{"compound": "NaYSnCl6", "space_group": "P-31c", "method": "r2SCAN+rVV10", "volume of the conventional unit cell [Å³]": 495.2, "number of atoms in the cell": 18}
{"compound": "Ta4InTe4Se4", "space_group": "F-43m", "method": "PET-MAD-S 1.6 (machine-learned potential)", "unit cell volume (Z = 4) [Å³]": 1390, "volume per atom [Å³]": 26.74}
{"compound": "BiCrS2", "space_group": "P2/c", "method": "r2SCAN meta-GGA", "volume of the conventional unit cell (8 atoms) [Å³]": 175.9}
{"compound": "CsRh2P2", "space_group": "I4/mmm", "method": "DFT (PBE)", "volume of the unit cell [Å³]": 227.2, "number of atoms in the cell": 10}
{"compound": "Cs2KAg2F7", "space_group": "I4/mmm", "method": "r2SCAN meta-GGA", "volume of the conventional unit cell (Z = 2) [Å³]": 445.0, "volume per atom [Å³]": 18.54}
{"compound": "MgCd3SeS3", "space_group": "R3m", "method": "WC", "unit cell volume (hexagonal axes, 24 atoms) [Å³]": 606.9}
{"compound": "AlInO3", "space_group": "R-3c", "method": "DFT (PBE)", "unit-cell volume (hexagonal axes, 30 atoms) [Å³]": 308.4, "volume per atom [Å³]": 10.28}
{"compound": "Ta5Ga3", "space_group": "I4/mcm", "method": "DFT (PBE)", "unit-cell volume [Å³]": 542.1, "number of formula units Z": 4}
{"compound": "AlGe3C3N", "space_group": "Pm", "method": "DFT-LDA", "unit cell volume (8 atoms) [Å³]": 91.84, "volume per atom [Å³]": 11.48}
{"compound": "W5AlN6", "space_group": "P3m1", "method": "AM05", "cell volume V (Z = 1) [Å³]": 136.0, "volume per atom [Å³]": 11.33}
{"compound": "Sr3Cu4Sn4", "space_group": "I-43m", "method": "r2SCAN meta-GGA", "unit-cell volume [Å³]": 527.3, "number of formula units Z": 2, "volume per atom [Å³]": 23.97}
{"compound": "Ba2SiGe3", "space_group": "C222_1", "method": "PET-OMat-S (machine-learned potential)", "unit cell volume [Å³]": 676.7, "number of formula units Z": 4}
{"compound": "Hf4Pt3Pd", "space_group": "Pm", "method": "rMS-RPBEl", "unit cell volume [Å³]": 147.1, "number of atoms in the cell": 8}
{"compound": "Cd5Zn3S4Se4", "space_group": "Cm", "method": "DFT (PBEsol)", "cell volume V (32 atoms) [Å³]": 775.7}
{"compound": "chalcopyrite LiGaTe2", "method": "r2SCAN+rVV10", "unit cell volume [Å³]": 471.7, "number of atoms in the cell": 16, "volume per atom [Å³]": 29.48}
{"compound": "AgAl3Bi2Se2", "space_group": "P-4m2", "method": "MS-PBEl", "conventional cell volume [Å³]": 230.3, "number of atoms in the cell": 8}
{"compound": "MgSiO3", "space_group": "Pbcn", "method": "r2SCAN meta-GGA", "conventional cell volume [Å³]": 430.0, "number of formula units Z": 8}
{"compound": "PbSi4C7", "space_group": "P-6", "method": "PBE+D3(BJ)", "volume of the unit cell [Å³]": 161.8, "number of atoms in the cell": 12}
{"compound": "Cd2Hg6S5Te3", "space_group": "P3m1", "method": "Stillinger-Weber (force field)", "volume of the unit cell [Å³]": 447.0, "number of atoms in the cell": 16, "volume per atom [Å³]": 27.94}
{"compound": "Sc3C", "space_group": "R-3m", "method": "r2SCAN meta-GGA", "conventional cell volume (hexagonal axes, 12 atoms) [Å³]": 237.6}
{"compound": "Ta2Ag3W3", "space_group": "R-3m", "method": "DFT (PBE)", "unit-cell volume (hexagonal axes) [Å³]": 408.7, "number of atoms in the cell": 24, "volume per atom [Å³]": 17.03}
{"compound": "RuGa12", "space_group": "Im-3m", "method": "r2SCAN meta-GGA", "cell volume [Å³]": 448.0, "number of formula units Z": 2}
{"compound": "MgS", "space_group": "F-43m", "method": "DFT (PBEsol)", "unit-cell volume [Å³]": 180.5, "number of formula units Z": 4}
{"compound": "TmMnO3", "space_group": "Pnma", "method": "r2SCAN+U", "unit cell volume [Å³]": 220.2, "number of formula units Z": 4}